{"formula": "Bi₂O₂Te(101) [I4/mmm]/Ge(111) [Fd3̄m]", "xc": "r2SCAN+rVV10", "interface separation energy [J/m²]": 1.09, "minimum atom–atom distance between film and substrate [Å]": 1.82}